Simulation summary

According to HSE06 hybrid DFT, Ra<sub>2</sub>MnMoO<sub>6</sub> (Fm-3m, #225) has a calculated lowest direct bandgap of 2.71 eV and a calculated band gap with SOC of 2.71 eV.

At the r2SCAN meta-GGA level, MgCd<sub>2</sub>Hg<sub>2</sub>Te<sub>5</sub> (R3m, #160) (-1% biaxial strain in the (0001) plane) shows an ε<sub>⊥</sub> (normal to the (0001) plane) of 0.813 %.

According to HSE06 hybrid DFT, InZnRhO4 (Imma) has a mass density of 6.982 g cm⁻³, a mean distance to the closest neighbouring atom of 2.032 Å, a lattice parameter a of 6.125 Å, a cell parameter along the b axis of 6.208 Å, a unit-cell edge length c of 8.683 Å and an average nearest-neighbor distance around In (CN = 6) of 2.149 Å.

According to r²SCAN+rVV10, Bi2SbTe3 (P-3m1) has a bulk modulus B<sub>0</sub> of 33 GPa.

At the r²SCAN+rVV10 level, La (Im-3m) shows a mass density of 6.16 g cm⁻³, a formation energy ΔE<sub>cp</sub> relative to the most competing phases of 107 meV atom⁻¹, a cohesive energy E<sub>c</sub> of 4.11 eV atom⁻¹ and a density of states at the Fermi energy of 1.43 per eV per atom. Experimentally, La (Im-3m) has a density of 5.98 g/cm³ (γ). Experimentally, La (P63/mmc) has a cohesive energy of 431 kJ/mol, or 4.467 eV per atom (atomisation enthalpy).

According to SevenNet-0 (machine-learned potential), CaO3 (Aea2) (+1.5% biaxial strain in the (001) plane) has an energy relative to the unstrained structure of 1.663 meV atom⁻¹ and an average in-plane stress (σ<sub>xx</sub> + σ<sub>yy</sub>)/2 (tensile > 0) of 1.360 GPa.

According to r²SCAN+rVV10, Cs<sub>3</sub>NdPm<sub>2</sub>Te<sub>6</sub> (C2/m, #12) has an energy separation between the two highest valence bands of 0.00 eV.

At the r2SCAN meta-GGA level, Li2AgScF6 (R3) shows a silver 4d occupation number per atom of 10, a barycentre of the filled part of the Ag 4d band referenced to the valence band edge E<sub>v</sub> of -0.52 eV, a scandium 3d occupation number per atom of 1.0, a barycentre of the filled part of the Sc 3d band referenced to the valence band edge E<sub>v</sub> of -4.59 eV, a fluorine 2p occupation number per atom of 5.7 and a barycentre of the filled part of the F 2p band referenced to the valence band edge E<sub>v</sub> of -3.87 eV.

According to r2SCAN meta-GGA, amorphous 62.9HfO<sub>2</sub>–14.3Al<sub>2</sub>O<sub>3</sub>–14.9SiO<sub>2</sub>–8TiO<sub>2</sub> (mol%) (remark: a learned potential made the glass) has a static relative permittivity ε<sub>r</sub> of 14.728.

According to r²SCAN+rVV10, amorphous As11Se89 (remark: a learned potential made the glass; this method failed its lab check; its conductivities tend to be low) has an Allen–Feldman thermal conductivity κ<sub>AF</sub> at T = 600 K of 0.139 W/(m K).

At the r2SCAN meta-GGA level, ordered ScGe<sub>0.5</sub>Si<sub>0.5</sub> (P2<sub>1</sub>/m, #11) shows a mean imaginary part of the interband dielectric function from 800 to 2500 nm of 20.

According to r2SCAN meta-GGA, Ba2CuSi3 (Fddd) has a shear modulus of 43.2 GPa, a Young's modulus of 104 GPa, a Poisson's coefficient ν of 0.20, a mass density of 4.63 g cm⁻³, a B of 58.2 GPa and a universal elastic anisotropy index of 0.18.